Na2CoAgH6 (P-3m1) by r²SCAN → field gradient Vzz (Na) 1.24 ×10²¹ V/m², field gradient's asymmetry (Na) 0.00, quadrupole coupling size (Na) 3.11 MHz, highest NQR line (Na) 1.56 MHz, field gradient Vzz (Co) 2.74 ×10²¹ V/m², field gradient's asymmetry (Co) 0.00
MnFeNS (Pna21) by r²SCAN → computed least direct gap 0.47 eV
KMnHP3O10 (P-1) by r2SCAN+U → elastic constant (C44) 41.2 GPa, elastic constant (C55) 29.6 GPa, elastic constant (C66) 21.3 GPa, elastic constant (C14) 12.3 GPa, elastic constant (C15) -14.3 GPa, elastic constant (C16) -3.7 GPa
Hf2CuAl3 (R-3m) by r²SCAN → elastic constant (C11) 264 GPa, elastic constant (C12) 61.3 GPa, elastic constant (C13) 73.3 GPa, elastic constant (C33) 266 GPa, elastic constant (C44) 94.5 GPa, elastic constant (C14) -6.9 GPa
tetragonal PbTiO3 (P4mm), holes by r2SCAN + spin-orbit coupling → highest power factor over relaxation time (300 K) 6.8 ×10¹⁰ W/(m K² s), highest power factor over relaxation time (600 K) 19 ×10¹⁰ W/(m K² s), highest power factor over relaxation time (900 K) 34 ×10¹⁰ W/(m K² s)
FeN (F-43m), temp. 600 K by r²SCAN (remark: These force constants put the top of the spectrum at 581 cm⁻¹, where frozen waves give 616, so the fit is doubtful) → frequency below which heat is carried (50%) 86 cm-1, frequency below which heat is carried (90%) 181 cm-1
ScMnFe (Imma) by r²SCAN → elastic constant (C44) 59.3 GPa, elastic constant (C55) 54.0 GPa, elastic constant (C66) 33.7 GPa
SrMg8Ir4 (I4/mmm) by r²SCAN → field gradient Vzz (Sr) 2.70 ×10²¹ V/m², field gradient's asymmetry (Sr) 0.00, quadrupole coupling size (Sr) 19.9 MHz, highest NQR line (Sr) 3.32 MHz
ZrTi2Pd4As4 (Pm) by r²SCAN → plasma frequency 0.88 eV, rms Fermi velocity 1.87 ×10⁵ m/s, resistivity times mean free path 127 ×10⁻¹⁶ Ω m², lowest plasma frequency 0.66 eV, highest plasma frequency 0.98 eV, resistivity times mean free path along best axis 90.6 ×10⁻¹⁶ Ω m²
Sr2LaTaO6 (C2/m) by r²SCAN → formation energy -3.36 eV per atom
Sc2Ti2N3 (R-3m) by r²SCAN → shear modulus 130 GPa, Young's modulus 320 GPa
HfNb3O6 (R-3) by r²SCAN → static dielectric constant 13.1
SrAu4CuGa2 (R-3m), Ag-on-Cu substitution (Ag_Cu), substituted fraction x = 1/4 by r²SCAN → density of states within about 0.4 eV of the Fermi level 0.340 states/eV per atom
Hf2Ni2Pd (P4/mbm) by r²SCAN → volume 15.5 Å³ per atom
Mg2InRuO6 (R3) by r²SCAN → bulk modulus 172 GPa
CsSmCdS3 (Cmcm) by r²SCAN → lattice thermal conductivity in its best direction at 300 K by the Boltzmann equation in r2SCAN 1.91 W/(m K), rise in the lattice thermal conductivity in r2SCAN at 300 K with one isotope of each element 1.31 %
ZnMn2O4 (Fddd) by r2SCAN+U → energy above hull 0.0 meV/atom, density 5.24 g/cm³ [experiment: ZnMn2O4 (hetaerolite, tetragonal, I41/amd): density = 5.18 g/cm³ (specific gravity of mineral)]
Sn5Te6 (C2/m) by the RPA on the volume (on r2SCAN's orbitals) → volume by the RPA 31.78 Å³ per atom
α-K2Hg3Sn2S8 by MS2 → formation energy -0.58 eV per atom
C26H20N2O8 (P-1) by r2SCAN+rVV10 → energy above hull 191 meV/atom, cohesive energy 5.30 eV/atom, density 1.56 g/cm³
Sc2NiSi2 (C2/m) by r²SCAN → elastic constant (C11) 213 GPa, elastic constant (C12) 83.2 GPa, elastic constant (C13) 76.1 GPa, elastic constant (C22) 229 GPa, elastic constant (C23) 70.7 GPa, elastic constant (C33) 221 GPa
eulytite (Bi4Si3O12), temp. 300 K by r²SCAN → median free path (heat carriers) 69 nm, median speed (heat carriers) 2.4 km/s, median lifetime (heat carriers) 24 ps
BaAuTeF (P4/nmm) by HSE06 + spin-orbit coupling → undoped Seebeck coefficient with scattering by density of states (900 K) -455 μV/K
C10H14O5 (P-1) by r2SCAN+rVV10 shifted to the HSE06 gap → refractive index at 589 nm (at 18° from b) 1.52, refractive index at 589 nm (at 19° from c) 1.64, refractive index at 589 nm (at 34° from a) 1.84
calcium ferrite-type MgAl2O4 (Pnma), Mg on Al's site, site 4c at 0.06 0.25 0.38 by r2SCAN with HSE06 band edges (remark: further charges may be stable) → emission width at 300 K (electron capture at charge 0) 0.95 eV
Mg3In2Se6 (R3), (11-20) surface, ending in MgSe over Mg2Se2, from the bulk band edges by r2SCAN+rVV10 → surface ionization energy 5.88 eV
SrCrO4 (I4_1/a) by r²SCAN → depth of the self-trapped electron's level 1.51 eV, electron self-trapping energy 0.63 eV
Ce2ICl5 (Pm) by r2SCAN+U → other spins edge below the valence band top 0.67 eV, other spins edge above the conduction band bottom 0.88 eV
Sr2TiIrO6 (C2/m) by r²SCAN → volume 12.1 Å³ per atom
NiZnAl (Pmmm) by SevenNet-0 (machine-learned potential) (remark: doubtful: it relaxed to a cell whose proportions differ from the given one's by over 8%) → volume 15.1 Å³ per atom
Rh2Ga2Ge (P-3m1), (10-10) surface, 14.3 Å thick by HSE → computed band gap 0.00 eV
Ag3WBr2Cl6 (C2/m) by r2SCAN+U+rVV10 → net magnetic moment 0.08 μB per atom